Calculated properties

r²SCAN predicts that PrMo2Si2C (space group P4/mmm) has an interband contribution to ε_2 at 3 eV of 17 and an interband contribution to ε_2 at 5 eV of 9.5.